Calculated properties

revPBE+D3(BJ) gives ordered AlSb0.25As0.75 in P-43m (remark: doubtful: it includes the strain energy of another functional's geometry) a formation energy referenced to the F-43m phases of AlAs and AlSb of 26.13 meV per atom.